First-principles data

When Ga4AsSb3 (I-42m) is calculated with DFT (LDA), the unit cell volume (16 atoms) is 421.0 Å³. When GaNaTe2 (I-42d) is calculated with HSE06+D3, the unit cell volume is 495.7 Å³ and the number of formula units Z is 4. When gamma-MoC (P-6m2) is calculated with r2SCANh, the unit cell volume (2 atoms) is 20.48 Å³. We ran r2SCAN+rVV10 on Li2SnTe4Tl2 (P4_2/mcm) and found that its unit cell volume (18 atoms) is 594.0 Å³ and its volume per atom is 33.00 Å³. We ran DFT (PBEsol) on D022 Pt3V (I4/mmm) and found that its unit cell volume is 115.2 Å³, its number of formula units Z is 2 and its volume per atom is 14.41 Å³. We ran revPBE+D3(BJ) on Al2InNP2 (P3m1) and found that its unit cell volume (Z = 1) is 108.3 Å³. We ran r2SCAN+rVV10 on C13H11CuN3O5S (P1) and found that its unit cell volume is 707.9 Å³ and its number of formula units Z is 2. When SrAg2Te2 (P-3m1) is calculated with DFT (r2SCAN), the unit cell volume is 147.4 Å³, the number of atoms in the cell is 5 and the volume per atom is 29.47 Å³. When Be8Cd15O24Pd (P1) is calculated with DFT (r2SCAN), the unit cell volume (48 atoms) is 574.6 Å³. When high-temperature tetragonal CuLa2O4 is calculated with PET-MAD-S 1.6 (machine-learned potential), the unit cell volume is 186.6 Å³ and the number of formula units Z is 2. We ran rev-vdW-DF2 on Hf2Se4Te2Ti (C2/m) and found that its unit cell volume is 471.7 Å³ and its number of formula units Z is 2. When ordered FeSbSe0.5S0.5 (P-1) is calculated with hybrid DFT (HSE06), the unit cell volume is 202.2 Å³ and the number of atoms in the cell is 12. We ran DFT (r2SCAN) on As2Ca3Ga2S2 (R-3m) and found that its unit cell volume (hexagonal axes) is 620.5 Å³, its number of atoms in the cell is 27 and its volume per atom is 22.98 Å³. We ran hybrid DFT (HSE06) on AgNi2Ru3 (P3m1) (remark: doubtful) and found that its unit cell volume is 81.15 Å³ and its number of atoms in the cell is 6. We ran DFT (PBEsol) on CNb3 (Immm) and found that its unit cell volume is 120.7 Å³ and its number of formula units Z is 2. When CdF10Hg4Pb2 (P4/nmm) is calculated with DFT (r2SCAN), the unit cell volume (Z = 2) is 589.2 Å³ and the volume per atom is 17.33 Å³. We ran DFT (LDA) on H2S2Sr (P-3m1) and found that its unit cell volume (Z = 1) is 98.64 Å³ and its volume per atom is 19.73 Å³. When HfNb2C3 (P-3m1) is calculated with DFT (r2SCAN), the unit cell volume (Z = 2) is 163.7 Å³. When In2Ga2TeS5 (Cm) is calculated with rev-vdW-DF2, the unit cell volume (20 atoms) is 485.8 Å³ and the volume per atom is 24.29 Å³. We ran r2SCAN+rVV10 on Ba6Bi2AsN (P21/c) and found that its unit cell volume (Z = 2) is 778.8 Å³. We ran SevenNet-0 (machine-learned potential) on BiHf2NaO6 (P4mm) and found that its unit cell volume (10 atoms) is 143.0 Å³ and its volume per atom is 14.30 Å³. When PbSnTe2 (Pmmm) is calculated with PET-OMat-S (machine-learned potential), the unit cell volume is 410.4 Å³, the number of atoms in the cell is 12 and the volume per atom is 34.20 Å³. When Rh2SnU2 (P4/mbm) is calculated with DFT (PBEsol), the unit cell volume (Z = 2) is 197.6 Å³ and the volume per atom is 19.76 Å³. We ran DFT (r2SCAN) on RhRuZr6 (I4/mmm) and found that its unit cell volume is 322.6 Å³ and its number of atoms in the cell is 16.